[r2SCAN+rVV10] Sr2As in R-3m (remark: the magnetic order is undecided): M_tot per f.u. = 0.82 Bohr magnetons
[r²SCAN] Mn3BiSb2 in P63/mmc: M_tot per f.u. = 11.45 Bohr magnetons
[r2SCAN+U] Fe4MnCaO8 in R3m, #160: M_tot per f.u. = 0.00 Bohr magnetons
[r2SCAN+rVV10] Cd4SeS3 in P-43m, #215: M_tot per f.u. = 0.00 Bohr magnetons
[LDA+U] AlCrF6 in R-3, #148: M_tot per f.u. = 3.00 Bohr magnetons
[r2SCAN+rVV10] U2PaNa3Se6 in C2/m, #12: M_tot per f.u. = 0.00 Bohr magnetons
[r²SCAN] L12 ZnPt3 in Pm-3m, #221: M_tot per f.u. = 0.00 Bohr magnetons
[HSE06] SrBa4O5 in I4/m, #87: M_tot per f.u. = 0.00 Bohr magnetons